Simulation summary

crystal	space group	measured	theory	remark	result
manganese(III) chloride	C2/c	-	r²SCAN+U+rVV10	-	energy above hull 0.0 meV/atom; density 2.89 g/cm³
Ge3BrCl5	C2/m	-	r²SCAN+rVV10	-	energy above hull 79 meV/atom; cohesive energy 3.06 eV/atom; density 3.21 g/cm³
lithium strontium indium chloride LiSrIn2Cl5	Cmc2_1	-	r²SCAN+rVV10	-	energy above hull 63 meV/atom; cohesive energy 3.55 eV/atom; density 3.38 g/cm³
holmium chromium bromide HoCrBr6	C2	-	r²SCAN+U+rVV10	4f levels left out	energy above hull 20 meV/atom; density 4.80 g/cm³; net moment without 4f moments 3 μB per formula unit
rubidium hydrogen sulfate	P2_1/c	density 2.9 g/cm³	DFT-r2SCAN	-	energy above hull 0.0 meV/atom; cohesive energy 4.15 eV/atom; density 2.95 g/cm³
TlSbH2Cl8	P-1	-	r²SCAN+rVV10	-	energy above hull 33 meV/atom; cohesive energy 2.58 eV/atom; density 3.23 g/cm³; formation energy with spin-orbit coupling -0.869 eV/atom
TcCs5O4F2	Amm2	-	r²SCAN+rVV10	-	energy above hull 41 meV/atom; cohesive energy 4.10 eV/atom; density 4.73 g/cm³
rubidium aluminate	Fd-3m	-	DFT-r2SCAN	-	energy above hull 22 meV/atom; cohesive energy 5.27 eV/atom; density 3.71 g/cm³